Simulation summary

r²SCAN+rVV10 with HSE06 band edges run on P63/mmc Re(10-10) on Fd-3m MgAl2O4(100), fit 3 (remark: this method failed a lab check: a barrier's change between two metals on one substrate) finished: electron injection barrier = 2.98 eV, hole injection barrier = 4.29 eV
r²SCAN+rVV10 with HSE06 band edges run on MoP (101̄1) [P6̄m2]/Ba₃TiS₅ (001) [I4/mcm] contact (remark: this method failed a lab check: a barrier's change between two metals on one substrate) finished: electron injection barrier = 0.57 eV, hole injection barrier = 1.64 eV
r²SCAN with hybrid band edges run on 4H-SiC with an a-Ta₂Ti₂O₉ overlayer (remark: a learned potential made the glass; this method failed a lab check: barrier for electrons) finished: electron barrier height = -0.061 eV
r²SCAN+rVV10 with HSE06 band edges run on Al (100) [Fm3̄m]/OsAs₂ (101) [Pnnm] contact (remark: this method failed a lab check: a barrier's change between two metals on one substrate) finished: electron injection barrier = 0.575 eV, hole injection barrier = 0.679 eV
r²SCAN+rVV10 with HSE06 band edges run on NbAs (101) [I4₁md]/Pd₃P₂S₈ (0001) [P3̄m1] contact (remark: this method failed a lab check: a barrier's change between two metals on one substrate) finished: electron injection barrier = 1.23 eV, hole injection barrier = 1.29 eV
r²SCAN+rVV10 with HSE06 band edges run on Nb₃B₄ (001) [Immm]/HfZrO₄ (001) [P1̄] [baddeleyite (001)] contact (remark: this method failed a lab check: a barrier's change between two metals on one substrate) finished: electron injection barrier = 1.33 eV, hole injection barrier = 4.04 eV
r²SCAN+rVV10 with HSE06 band edges run on Ti-terminated PbTiO₃ (100)–Ag (001) interface finished: electron injection barrier = 0.736 eV
r²SCAN with HSE06 band edges run on Re/BP (110) (remark: this method failed a lab check: a barrier's change between two contacts on one III–V crystal; this method failed a lab check: a barrier's change between two nitrides or other such compounds on Si or Ge) finished: electron injection barrier = 1.17 eV, hole injection barrier = 0.772 eV
r²SCAN+rVV10 with HSE06 band edges run on baddeleyite-type HfO₂ (111)–Os (0001) interface finished: electron injection barrier = 2.22 eV
r²SCAN with HSE06 band edges run on Bi/CdZnTe₂ (001) (remark: this method failed a lab check: a barrier's change between two contacts on one III–V crystal; this method failed a lab check: a barrier's change between two nitrides or other such compounds on Si or Ge) finished: electron injection barrier = 0.97 eV, hole injection barrier = 0.51 eV
r²SCAN with hybrid band edges run on amorphous Ti1O1.71N0.19 on InGaAs2 (remark: a learned potential made the glass; this method failed its lab check) finished: electron barrier height = 1.251 eV, hole barrier height = 2.14 eV
r²SCAN+rVV10 with HSE06 band edges run on Th (100) [Fm3̄m]/SiS₂ (010) [Ibam] contact (remark: this method failed a lab check: a barrier's change between two metals on one substrate) finished: electron injection barrier = 1.63 eV, hole injection barrier = 2.25 eV